* InB3N4 (space group Pm): DFT (PBEsol) unit cell volume 69.05 Å³, number of formula units Z 1
* HgCuC2O6 (space group #148): MACE-MPA-0 (machine-learned potential) unit-cell volume (hexagonal axes) 334.6 Å³, number of formula units Z 3, volume per atom 11.15 Å³
* Ir2TaMo3N3 (space group #186): r2SCAN meta-GGA volume of the conventional unit cell (18 atoms) 212.8 Å³, volume per atom 11.82 Å³
* Ba4Te3S (space group #221): HSE06 hybrid DFT unit-cell volume 330.2 Å³, number of atoms in the cell 8